PBEsol+DMFT at 600 K with a fixed double counting, paramagnetic predicts that FeMnYSi2 [I-4m2] (double counting: fixed, kelvin: 600) has a paramagnet's gap by DMFT of 0.0 eV, a lasting local moment by DMFT of 2.5 μB and an instantaneous local moment by DMFT of 2.93 μB.

SevenNet-0 (machine-learned potential) gives TaRuNiAl [P4mm] (remark: doubtful: it relaxed to a cell whose proportions differ from the given one's by over 8%; without LO-TO splitting) a highest zone-center phonon frequency of 259 cm-1.

PBE+D3(BJ) gives 2H-SnS2 [P-3m1] (biaxially strained by -1% in the (0001) plane) a calculated smallest direct gap of 1.870 eV. Measurements on unstrained SnS2 (CdI2 type (C6), P-3m1) find a smallest direct gap of 2.88 eV (direct transition, optical absorption).

r²SCAN gives ScLiAs2O7 [C2] a volume of 12.4 Å³/atom.